DFT results

## La₂PtGe₂ (C2/m)
r²SCAN results
remark: metallic, and in good metals electrons carry most of the heat
K/G: 2.05
longitudinal sound velocity: 3.92 km s⁻¹
shear sound velocity: 2.13 km s⁻¹
vm: 2.38 km s⁻¹
θD: 243 K
minimum lattice thermal conductivity κ_min: 0.54 W/(m K)

## C₄H₉B₅La₂O₁₅ (Cc)
r2SCAN+rVV10 results
K/G: 1.79
longitudinal sound velocity: 5.41 km s⁻¹
shear sound velocity: 3.06 km s⁻¹
vm: 3.40 km s⁻¹
θD: 473 K
minimum lattice thermal conductivity κ_min: 1.4 W/(m K)

## KTlCl₄ (I4₁/a)
r2SCAN+rVV10 results
K/G: 2.61
longitudinal sound velocity: 2.73 km s⁻¹
shear sound velocity: 1.37 km s⁻¹
vm: 1.54 km s⁻¹
θD: 148 K
minimum lattice thermal conductivity κ_min: 0.32 W/(m K)

## Mg₃Rh₄Cu (Pmmm)
r²SCAN results
remark: metallic, and in good metals electrons carry most of the heat
K/G: 2.14
longitudinal sound velocity: 5.38 km s⁻¹
shear sound velocity: 2.89 km s⁻¹
vm: 3.22 km s⁻¹
θD: 397 K
minimum lattice thermal conductivity κ_min: 1.1 W/(m K)

## C9H14O2 (P21)
r2SCAN+rVV10 results
K/G: 1.56
longitudinal sound velocity: 4.00 km s⁻¹
shear sound velocity: 2.35 km s⁻¹
vm: 2.61 km s⁻¹
θD: 389 K
minimum lattice thermal conductivity κ_min: 1.2 W/(m K)

## AgNiIrF6 (P-31c)
r2SCAN+U results
K/G: 3.58
longitudinal sound velocity: 3.56 km s⁻¹
shear sound velocity: 1.61 km s⁻¹
vm: 1.81 km s⁻¹
θD: 223 K
minimum lattice thermal conductivity κ_min: 0.64 W/(m K)

## WFeIr₆ (P4/mmm)
r²SCAN results
remark: metallic, and in good metals electrons carry most of the heat
K/G: 1.64
longitudinal sound velocity: 5.52 km s⁻¹
shear sound velocity: 3.20 km s⁻¹
vm: 3.55 km s⁻¹
θD: 437 K
minimum lattice thermal conductivity κ_min: 1.1 W/(m K)

## ErNi₃Al₉ (R32)
r²SCAN results
remark: metallic, and in good metals electrons carry most of the heat
K/G: 1.33
longitudinal sound velocity: 6.98 km s⁻¹
shear sound velocity: 4.28 km s⁻¹
vm: 4.72 km s⁻¹
θD: 560 K
minimum lattice thermal conductivity κ_min: 1.4 W/(m K)